DFT-r2SCAN gives La5Bi [Cmmm] a nearest-neighbour bond length d(La–Bi) of 3.56 angstrom and a shortest La–La distance of 3.56 angstrom.
r2SCAN+rVV10 predicts that C3H4EuN4O3 [P21/c] has a europium 5d occupation number per atom of 0.8, a Eu 5d-band center vs. VBM (occupied states) of -7.69 eV, a europium 4f occupation number per atom of 7.0, a Eu 4f-band center vs. VBM (occupied states) of -0.10 eV, a carbon 2p occupation number per atom of 1.6 and a C 2p-band center vs. VBM (occupied states) of -9.16 eV.